Computed values

With r2SCAN+rVV10, we obtain for Fm-3m NaBr(100) on F-43m GaN(110) a W_sep of 0.38 J/m², a d_min (film–substrate) of 2.50 angstrom and an interface dipole of -0.56 eV.
Calculations on F on S's site in BaCuScS3 (space group Cmcm) (site 4c at 0 0.94 0.25) with r2SCAN with HSE06 band edges yield a (+/0) donor level above the valence band of 1.74 eV and a (+/0) donor level below the conduction band of 0.03 eV.
With DFT (r2SCAN), we obtain for BeSiB2As4 (space group I-4, No. 82) (temperature: 300) a lattice thermal conductivity along [001] at 300 K obtained by solving the BTE with r2SCAN force constants of 140.96 W/m-K.
Calculations on Mg4Rh2PtAu (space group R-3m, No. 166) ((0001)-plane biaxial strain: -1%) with DFT-PBEsol yield a density of states N(E) averaged over approximately EF ± 0.2 eV of 0.171 states/eV per atom, a strain energy per atom of 2.750 meV atom⁻¹ and an average in-plane stress (σxx + σyy)/2 (tensile > 0) of -2.866 GPa.
With DFT (r2SCAN), we obtain for Sc2Co2Si (space group C2/c) a maximum sphere-projected spin moment of 0.80 μB, an average spin splitting within 1 eV below the valence band maximum of 0.132 eV, a mean spin-splitting energy over the first 1 eV of the unoccupied bands of 0.081 eV, a highest degree of spin polarisation of an electric current of 17 % and an energy of the lowest competing magnetic order relative to the lowest altermagnetic order of 6.4 meV per magnetic atom.
Calculations on CaNbVO6 (space group P-31c, No. 163) with DFT (r2SCAN) yield a formation energy from the elements of -2.89 eV atom⁻¹.
Calculations on tetragonal Sn(100) deposited on cubic ZnTe(110) with r2SCAN+rVV10 yield a d_min (film–substrate) of 2.75 angstrom and an interface dipole of -0.48 eV.
Calculations on LaAg6F12 (space group R-3) with hybrid DFT (HSE06) yield a calculated minimum vertical gap between the valence and conduction bands of 0.40 eV.
With hybrid DFT (HSE06), we obtain for Al on Ti's site in Ti3W(PO4)6 (space group R3) (site 3a at 0 0 0) (remark: further charges may be stable) a (0/-) acceptor level above the valence band of 0.73 eV and a (0/-) acceptor level below the conduction band of 3.21 eV.
Calculations on BiPaS4 (space group C2/m, No. 12) with r2SCAN+rVV10 yield an energy above hull (E_hull) of 37 meV atom⁻¹, a cohesive energy per atom of 4.81 eV atom⁻¹, a theoretical density of 5.77 g cm⁻³ and a ΔEf with SOC of -1.139 eV atom⁻¹.
With DFT (r2SCAN), we obtain for YAgAs2 (space group Pnma, No. 62) an average net Bader charge per Y atom of 1.79 e, an average net Bader charge per Ag atom of 0.01 e and an average net Bader charge per As atom of -0.90 e.
With r2SCAN+U+rVV10 shifted to the HSE06 gap, we obtain for Cs2KFeCl6 (space group Fm-3m, No. 225) an E_onset (direct absorption, α = 10/μm) of 3.72 eV, an α at 589 nm (direct transitions only) of 0.00 per μm and a photovoltaic efficiency limit of a 0.5 μm film from direct optical transitions of 1.4 %.